## YCrO4 in I41/a
r²SCAN+SOC results
m_L(Cr) with spins along the c direction: -0.003 Bohr magnetons
m_L(Cr) with spins along the a direction: -0.019 Bohr magnetons

## EuHI in P4/nmm
r²SCAN+SOC results
m_L(I) with spins along the a direction: 0.003 Bohr magnetons

## Cl₄FRb₂V in P4/mmm
r²SCAN+SOC results
m_L(V) with spins along the c direction: -0.034 Bohr magnetons

## MnNa₂Ni₂O₆ in C2/m
r²SCAN+SOC results
orbital moment of Ni with magnetisation in the [1 0 −0.54] direction: 0.014 Bohr magnetons
orbital moment of Mn with magnetisation in the [1 0 −0.54] direction: -0.014 Bohr magnetons
orbital moment of Ni with magnetisation in the [0.87 0 1] direction: 0.054 Bohr magnetons
orbital moment of Mn with magnetisation in the [0.87 0 1] direction: -0.014 Bohr magnetons

## Co₃Pt₄V₂ in C2/m
r²SCAN+SOC results
orbital moment μ_L of V for b-axis magnetisation: -0.015 Bohr magnetons

## Hf₆MnSn₂ in P6̄2m
r²SCAN+SOC results
m_L(Mn) with spins along the a direction: -0.045 Bohr magnetons

## AlCrHf₂ in P4/mmm
r²SCAN+SOC results
m_L(Cr) with spins along the c direction: -0.026 Bohr magnetons
m_L(Cr) with spins along the a direction: -0.050 Bohr magnetons

## Mn₃NiSc₂ in C2/m
r²SCAN+SOC results
orbital moment μ_L of Ni for b-axis magnetisation: 0.009 Bohr magnetons